Simulation summary

| compound | symmetry | theory | remark | result |
|---|---|---|---|---|
| CoAg | P21/m | MACE-MPA-0 (machine-learned potential) | doubtful | cell volume (4 atoms) 58.42 Å³ |
| LiSr₂CuO₄ | P4/mmm, no. 123 | DFT-r2SCAN | - | volume of the conventional unit cell 104.8 Å³; number of formula units Z 1 |
| UPdGa | P6̄2m, no. 189 | DFT-r2SCAN | - | unit cell volume 179.3 Å³; number of atoms in the cell 9 |
| RbKNaTiOF₅ | Imm2, no. 44 | r2SCAN+D3(BJ) | - | volume of the unit cell 290.0 Å³; number of atoms in the cell 20 |
| MgHfTiAg | P4mm | PET-MAD-S 1.6 (machine-learned potential) | - | volume of the unit cell (Z = 1) 77.27 Å³ |
| SnGe₂Si₇ | R3m, no. 160 | DFT-PBE | - | conventional cell volume (hexagonal axes) 673.1 Å³; number of formula units Z 3; volume per atom 22.44 Å³ |
| CsRbBa₂Hf₂Ta₂O₁₂ | Cmcm, no. 63 | DFT-r2SCAN | - | unit-cell volume 1185 Å³; number of formula units Z 4 |
| hexagonal GaTe | - | HSE06+D3 | - | cell volume 230.5 Å³; number of formula units Z 4 |
| Ga2PSb | Pmc21 | DFT-PBE | - | unit cell volume 200.5 Å³; number of formula units Z 2; volume per atom 25.06 Å³ |
| La₂Ni₂Tl | Pbam, no. 55 | DFT-PBE | - | volume of the unit cell 466.6 Å³; number of atoms in the cell 20 |
| C₁₆H₁₁IO | P1, no. 1 | rVV10 | doubtful: the cell isn't fully relaxed | volume of the conventional unit cell (Z = 1) 313.0 Å³ |
| Cs₃Bi₃SeS₅ | Cm, no. 8 | PET-OMAD-S (machine-learned potential) | - | cell volume (24 atoms) 724.1 Å³ |
| NaCN | P63mc | DFT-PBE | - | unit cell volume 129.1 Å³; number of formula units Z 2 |
| γ-Ge₃N₄ | Fd3̄m, no. 227 | DFT-r2SCAN | - | volume of the conventional unit cell 561.7 Å³; number of formula units Z 8 |
| MgAuCu2 | I4/mmm | HISS+SOC | - | unit cell volume 117.3 Å³; number of formula units Z 2; volume per atom 14.67 Å³ |
| Ba2MnSe4 | Pnma | r2SCAN+rVV10 | - | unit cell volume 806.7 Å³; number of formula units Z 4 |
| W₂N₃ | C2/m, no. 12 | DFT-r2SCAN | - | conventional cell volume 217.0 Å³; number of formula units Z 4; volume per atom 10.85 Å³ |
| Ru₃CuAl₈ | C2/m, no. 12 | DFT-PBEsol | - | unit-cell volume (Z = 2) 332.4 Å³ |
| Ge₃Si | P3m1, no. 156 | PET-MAD-S 1.6 (machine-learned potential) | - | volume of the unit cell 88.53 Å³; number of formula units Z 1; volume per atom 22.13 Å³ |
| Ag2O | Pnma | optB88-vdW | - | cell volume (12 atoms) 178.4 Å³ |
| La₂CSe | R3̄m, no. 166 | DFT-PBE | - | unit cell volume (hexagonal axes) 297.6 Å³; number of atoms in the cell 12 |
| RbLi2PBr6 | R-3 | DFT-PBEsol | - | unit cell volume (hexagonal axes, Z = 3) 915.5 Å³ |
| Cr₂BeB₂ | Immm, no. 71 | DFT-r2SCAN | - | cell volume (Z = 2) 80.90 Å³ |
| Fe₄AlSi₈ | P4/mmm, no. 123 | DFT-r2SCAN | - | volume of the conventional unit cell (Z = 2) 333.6 Å³ |